DFT results

formula, symmetry, functional, result
Co2FeAl(110) [Fm-3m]/InGaAs2(112) [P-4m2] [zincblende (110)], -, r2SCAN+rVV10, shortest distance across the interface 2.28 Å; interface dipole barrier 0.568 eV
chalcopyrite lithium indium telluride, "I-42d, No. 122", LDA, volume per atom 31.1 Å^3/atom
SnNi2Ge, "P-6m2, No. 187", r2SCAN, computed Eg (with SOC) 0.00 eV
Ge2Si3C3, P3m1, MS-PBEl, volume per atom 12.9 Å^3/atom